DFT results

[DFT-LDA] Cd2TeSe (No. 115): cell volume V = 120.6 Å³, number of formula units Z = 1
[SevenNet-l3i5 (machine-learned potential)] TiCo4Pt (No. 216): cell volume V = 297.7 Å³, number of formula units Z = 4
[r2SCAN+rVV10] SrAg2GeSe4 (No. 23): cell volume V = 401.8 Å³, number of atoms in the cell = 16, volume per atom = 25.11 Å³
[CHGNet 0.3.0 (machine-learned potential)] LaRuGe (No. 129): cell volume V (6 atoms) = 132.7 Å³
[MACE-MPA-0 (machine-learned potential)] Yb4Bi2O (No. 139): cell volume V = 372.8 Å³, number of formula units Z = 2
[r²SCAN] SrAl2As2 (No. 14): cell volume V (20 atoms) = 489.2 Å³
[r2SCAN+U] NiFe2O4 (No. 74): cell volume V = 590.2 Å³, number of formula units Z = 8
[optPBE-vdW] Hf3Si2N (No. 164): cell volume V (6 atoms) = 99.42 Å³
[r²SCAN] PdPtNi2Si4 (Pm): cell volume V = 108.1 Å³, number of formula units Z = 1
[HSE] VTi2Si2C5 (No. 156): cell volume V (10 atoms) = 115.5 Å³, volume per atom = 11.55 Å³
[DFT-LDA] Fe2AuPdNi4 (P4/mmm): cell volume V (Z = 1) = 93.46 Å³
[GGA-PBE] Pt2Hg2O7 (No. 227): cell volume V = 1103 Å³, number of formula units Z = 8
[r2SCAN+U] Li3AlMo2O6 (No. 1): cell volume V (12 atoms) = 114.2 Å³, volume per atom = 9.520 Å³
[PBE+D3] SbGa4As5 (No. 8): cell volume V = 486.2 Å³, number of formula units Z = 2, volume per atom = 24.31 Å³
[r²SCAN] Cs2Cr2O7 (Cm): cell volume V = 431.0 Å³, number of formula units Z = 2
[DFT-LDA] SiO2 (P6222): cell volume V = 120.4 Å³, number of formula units Z = 3